Simulation summary

Q: What does r²SCAN give for Zn3Al9S16 (R3m)?
A: The mean Bader basin volume (Zn) is 13.3 Å³, the mean Bader basin volume (Al) is 4.8 Å³ and the mean Bader basin volume (S) is 26.2 Å³.

Q: What does r2SCAN+rVV10 give for P2TeSe6 (R3)?
A: The mean Bader basin volume (P) is 14.9 Å³, the mean Bader basin volume (Te) is 23.2 Å³ and the mean Bader basin volume (Se) is 31.4 Å³.

Task: estimate the r²SCAN result for SrNi5P3 (Cmcm).
Answer: mean Bader basin volume (Sr) 16.7 Å³, mean Bader basin volume (Ni) 11.3 Å³ and mean Bader basin volume (P) 15.8 Å³

Task: estimate the r²SCAN result for La8CoGa2 (C2/m).
Answer: mean Bader basin volume (La) 29.3 Å³, mean Bader basin volume (Co) 28.2 Å³ and mean Bader basin volume (Ga) 33.0 Å³

Task: estimate the r²SCAN result for Sm2SnS5 (Pbam).
Answer: mean Bader basin volume (Sm) 17.2 Å³, mean Bader basin volume (Sn) 14.8 Å³ and mean Bader basin volume (S) 24.7 Å³

Q: What does r²SCAN give for Li6B4O9 (P21/c)?
A: The mean Bader basin volume (Li) is 3.0 Å³, the mean Bader basin volume (B) is 1.6 Å³ and the mean Bader basin volume (O) is 16.8 Å³.

Task: estimate the r²SCAN result for Hf5In4Al (P4/mmm).
Answer: mean Bader basin volume (Hf) 18.5 Å³, mean Bader basin volume (In) 24.1 Å³ and mean Bader basin volume (Al) 19.3 Å³

Q: What does r²SCAN give for NaFeN (P21/c)?
A: The mean Bader basin volume (Na) is 9.2 Å³, the mean Bader basin volume (Fe) is 16.1 Å³ and the mean Bader basin volume (N) is 17.0 Å³.

Q: What does r²SCAN give for LaTiSi (P4/nmm)?
A: The mean Bader basin volume (La) is 26.8 Å³, the mean Bader basin volume (Ti) is 13.5 Å³ and the mean Bader basin volume (Si) is 29.9 Å³.

Q: What does r²SCAN give for CsLiTiF6 (Pbcn)?
A: The mean Bader basin volume (Cs) is 34.7 Å³, the mean Bader basin volume (Li) is 3.1 Å³, the mean Bader basin volume (Ti) is 6.5 Å³ and the mean Bader basin volume (F) is 15.9 Å³.

Task: estimate the r²SCAN result for Y3Rh9GeB2 (P-3m1).
Answer: mean Bader basin volume (Y) 14.2 Å³, mean Bader basin volume (Rh) 18.8 Å³, mean Bader basin volume (Ge) 12.5 Å³ and mean Bader basin volume (B) 6.1 Å³

Task: estimate the r2SCAN+rVV10 result for OsBrCl4 (P-1).
Answer: mean Bader basin volume (Os) 13.5 Å³, mean Bader basin volume (Br) 30.5 Å³ and mean Bader basin volume (Cl) 26.7 Å³